Simulation summary

anatase TiO2 (I41/amd) by DFT (PBE) → volume of the unit cell (Z = 4) 140.0 Å³